Computed values

| crystal | symmetry | system | experiment | method | remark | result |
|---|---|---|---|---|---|---|
| triclinic Pb5GeO8 | P-1 | biaxially strained by +2% in the (001) plane | - | rev-vdW-DF2 | doubtful | hole eff. mass (directional harmonic avg.) 1.652 m_0 |
| CsCdInP2 | C2/m | - | - | r2SCAN | - | hole eff. mass (directional harmonic avg.) 0.788 m_0 |
| scheelite-type PbWO4 | - | +1% [001] uniaxial strain, lateral dimensions fixed | - | PBEsol | - | hole eff. mass (directional harmonic avg.) 1.431 m_0; elastic strain energy 0.233 meV/atom; uniaxial stress (+ tensile, − compressive) 0.922 GPa |
| tetragonal Cs2MgI4 | I4/mmm | - | - | EV93 | - | hole eff. mass (directional harmonic avg.) 1.037 m_0 |
| orthorhombic SrCdF4 | Cmc2_1 | - | - | r2SCAN | doubtful | hole eff. mass (directional harmonic avg.) 3.075 m_0 |
| rhombohedral Bi2Te3 | R3m | - | Bi2Te3 (R-3m): hole mass 0.21 m_e (300 K) | HLE17 | - | hole eff. mass (directional harmonic avg.) 0.270 m_0 |
| orthorhombic Ba2Lu2CuAgS6 | Amm2 | - | - | PBEsol | - | hole eff. mass (directional harmonic avg.) 0.573 m_0; median photon energy hν for optical transitions 5.186 eV; formation energy referenced to the Cmcm phases of BaLuCuS3 and BaLuAgS3 1.576 meV/atom |
| rhombohedral AlCl3 | R-3 | 2D sheet, 2-layer-thick film | - | HSE06+D3 | doubtful | hole eff. mass (directional harmonic avg.) 1.972 m_0 |
| tetragonal CsRbH2Br4 | I422 | - | - | WC | doubtful | hole eff. mass (directional harmonic avg.) 1.157 m_0 |
| monoclinic Cd2Al8As7PS2 | Pm | - | - | PBEsol+D3(BJ) | - | hole eff. mass (directional harmonic avg.) 0.279 m_0 |
| tetragonal YAlO2S | P4mm | - | - | r2SCAN | doubtful | hole eff. mass (directional harmonic avg.) 0.819 m_0 |
| trigonal Sr2CdZnO2Se2 | P3m1 | at the lattice parameters of Sr2CdZnO2S2 | - | LAK | - | hole eff. mass (directional harmonic avg.) 0.544 m_0 |
| trigonal Ca2CdO3 | P-3m1 | at the lattice parameters of Ca2MgO3 | - | PBEsol+D3(BJ) | - | hole eff. mass (directional harmonic avg.) 0.736 m_0 |
| cubic CaSiO3 perovskite | Pm-3m | -2.25% biaxial strain in the (001) plane, other dimensions held | - | LDA | - | hole eff. mass (directional harmonic avg.) 0.843 m_0 |
| monoclinic Ga4Al3InAs6Sb2 | Cm | +2.4% uniaxial deformation along [100] | - | r2SCAN | - | hole eff. mass (directional harmonic avg.) 0.157 m_0; elastic strain energy 4.511 meV/atom; uniaxial stress (+ tensile, − compressive) 2.452 GPa |
| YSc5WO12 | P1 | - | - | r2SCAN | doubtful | hole eff. mass (directional harmonic avg.) 1.295 m_0 |
| triclinic C5H5N3Te | P-1 | - | - | MS1 | doubtful | hole eff. mass (directional harmonic avg.) 2.067 m_0 |
| SrAl2S2Se2 | Cccm | - | - | MVS | - | hole eff. mass (directional harmonic avg.) 0.809 m_0 |
| monoclinic LiAg3Ge2O6 | P2_1 | - | - | r2SCAN | doubtful | hole eff. mass (directional harmonic avg.) 2.372 m_0 |
| tetragonal KNaLiVSe4 | I-4 | - | - | WC | - | hole eff. mass (directional harmonic avg.) 0.824 m_0 |
| rhombohedral LiScTe2 | R-3m | - | - | PBEsol | doubtful: the gap is so narrow that the bands may be inverted | hole eff. mass (directional harmonic avg.) 0.258 m_0 |
| 3C-SiC | - | - | hole mass 0.45 m_e (3C) | PBEsol | - | hole eff. mass (directional harmonic avg.) 0.492 m_0 |
| monoclinic C13H10N4O5 | C2 | at 1.5 gigapascals | - | rVV10 | doubtful | hole eff. mass (directional harmonic avg.) 2.638 m_0 |
| tetragonal Na2RaSiS4 | I-42m | - | - | PBEsol | - | hole eff. mass (directional harmonic avg.) 1.287 m_0; VRH shear modulus G 15.39 GPa; Hill-averaged Young's modulus 40.47 GPa; elastic stiffness coefficient c11 71.00 GPa; elastic stiffness coefficient c12 22.42 GPa |
| C7H7BrN2S | P-1 | at 2 GPa | - | r2SCAN+D4 | - | hole eff. mass (directional harmonic avg.) 2.425 m_0 |
| Rb2ScInI2Br4 | P-1 | - | - | r2SCAN | - | hole eff. mass (directional harmonic avg.) 0.747 m_0; highest Γ-point phonon frequency of the simulation cell 233.6 cm⁻¹; formation energy referenced to the R-3 phases of Rb2ScInI6 and Rb2ScInBr6 -6.069 meV/atom |
| Cd3Zn2S2Se3 | R3m | - | - | r2SCAN+D3(BJ) | - | hole eff. mass (directional harmonic avg.) 0.359 m_0 |
| orthorhombic WO3 | Pbcn | +1.2% uniaxial deformation along [001] | - | PBEsol | doubtful | hole eff. mass (directional harmonic avg.) 2.132 m_0 |
| Sr2GaNbO6 | I4/m | - | - | AM05 | doubtful | hole eff. mass (directional harmonic avg.) 1.436 m_0 |
| KSbF4 | C2 | - | - | HSE06 | doubtful | hole eff. mass (directional harmonic avg.) 3.917 m_0 |
| EuLa2O4I | P4/mmm | - | - | r2SCAN | doubtful | hole eff. mass (directional harmonic avg.) 2.356 m_0 |
| monoclinic C8H4As2 | P2_1/c | - | - | optB88-vdW | - | hole eff. mass (directional harmonic avg.) 1.198 m_0 |